Simulation summary

the study of adsorption in HSE06 (starting from r²SCAN's structures) run on Zr5TiN6 in C2/m, #12, (131) surface plane finished: HSE06 adsorption energy of H = -0.28 eV, HSE06 adsorption energy of S = -1.71 eV, hydrogen adsorption energy minus sulfur adsorption energy with the HSE06 hybrid functional = 1.43 eV
the study of adsorption in HSE06 (starting from r²SCAN's structures) run on CuAlGe2P4 in I-4, #82, (100) surface plane, slab: large (remark: at this coverage) finished: HSE06 adsorption energy of H = 0.25 eV